Hg<sub>5</sub>ZnS<sub>2</sub>Te<sub>4</sub> [P3m1], fixed Cd<sub>5</sub>ZnS<sub>2</sub>Te<sub>4</sub> cell by SOGGA => Voigt–Reuss–Hill shear modulus 14.23 GPa, E<sub>VRH</sub> 39.10 GPa, C11 74.50 GPa, C12 40.13 GPa, C13 37.95 GPa, C33 86.12 GPa
SrCaFeRuO<sub>6</sub> [P2<sub>1</sub>] by r²SCAN => net spin moment 0.00 μB/atom
Tl<sub>3</sub>S<sub>2</sub> [Pm] by HSE => calculated minimum direct energy gap 0.96 eV
bismuth oxyselenide [I4/mmm], electrons as charge carriers by HSE06 + spin-orbit coupling => largest ratio of power factor to scattering time at room temperature with a thermopower of at least 100 μV/K in magnitude 2.2 ×10¹⁰ W/(m K² s), largest ratio of power factor to scattering time at 600 K with a thermopower of at least 100 μV/K in magnitude 8.6 ×10¹⁰ W/(m K² s), largest ratio of power factor to scattering time at 900 K with a thermopower of at least 100 μV/K in magnitude 30 ×10¹⁰ W/(m K² s)